{"compound": "BeCd3S4", "space_group": "I-42m, #121", "system": "temperature: 300, grain: 20, mass of: Be, mass: 112.4", "method": "Boltzmann equation in r2SCAN, with Be's mass set to 112.4", "wave-like tunneling fraction of the lattice thermal conductivity at room temperature from the Boltzmann transport equation in r2SCAN with the mass of one element altered [%]": 1.20, "relative weight of four-phonon processes in the scattering of heat-conducting phonons at room temperature after changing the mass of one atomic species (r2SCAN Boltzmann transport) [%]": 17.1, "mean free path Λ50 at which the normalized cumulative κ_lat reaches 0.5 (r²SCAN BTE, one element's mass modified, T = 300 K) [nm]": 126.2, "lattice thermal conductivity along the a axis at room temperature from the Boltzmann transport equation in r2SCAN with the atomic mass of one element changed [W/(m K)]": 8.94, "κL along b at room temperature (r2SCAN, phonon BTE, modified mass for one element) [W/(m K)]": 8.94, "κph ∥ c (300 K, phonon BTE, DFT-r2SCAN, modified mass for one element) [W/(m K)]": 8.22}
{"compound": "double perovskite lanthanum magnesium titanate", "system": "temperature: 300, mass of: Mg, mass: 65.4", "method": "Boltzmann equation in r2SCAN, with Mg's mass set to 65.4", "wave-like tunneling fraction of the lattice thermal conductivity at room temperature from the Boltzmann transport equation in r2SCAN with the mass of one element altered [%]": 11.80, "relative weight of four-phonon processes in the scattering of heat-conducting phonons at room temperature after changing the mass of one atomic species (r2SCAN Boltzmann transport) [%]": 5.2, "mean free path Λ50 at which the normalized cumulative κ_lat reaches 0.5 (r²SCAN BTE, one element's mass modified, T = 300 K) [nm]": 69.0, "lattice thermal conductivity along the a axis at room temperature from the Boltzmann transport equation in r2SCAN with the atomic mass of one element changed [W/(m K)]": 4.56, "κL along b at room temperature (r2SCAN, phonon BTE, modified mass for one element) [W/(m K)]": 3.55, "κph ∥ c (300 K, phonon BTE, DFT-r2SCAN, modified mass for one element) [W/(m K)]": 4.42}
{"compound": "Be3Se4Zn", "space_group": "P-43m, #215", "system": "temperature: 300, mass of: Zn, mass: 9.0", "method": "Boltzmann equation in r2SCAN, with Zn's mass set to 9", "wave-like tunneling fraction of the lattice thermal conductivity at room temperature from the Boltzmann transport equation in r2SCAN with the mass of one element altered [%]": 0.54, "relative weight of four-phonon processes in the scattering of heat-conducting phonons at room temperature after changing the mass of one atomic species (r2SCAN Boltzmann transport) [%]": 7.9, "mean free path Λ50 at which the normalized cumulative κ_lat reaches 0.5 (r²SCAN BTE, one element's mass modified, T = 300 K) [nm]": 115.9, "lattice thermal conductivity along the a axis at room temperature from the Boltzmann transport equation in r2SCAN with the atomic mass of one element changed [W/(m K)]": 52.68, "κL along b at room temperature (r2SCAN, phonon BTE, modified mass for one element) [W/(m K)]": 52.68, "κph ∥ c (300 K, phonon BTE, DFT-r2SCAN, modified mass for one element) [W/(m K)]": 52.68}